Computed values

[r2SCAN+rVV10] K4InCl5 (C2/m): electric field gradient (EFG) Vzz at indium nuclei = 0.50 ×10²¹ V/m², asymmetry parameter η of the In EFG tensor = 0.78, magnitude of e²qQ/h at the In site = 9.29 MHz, frequency of the uppermost In NQR line = 1.47 MHz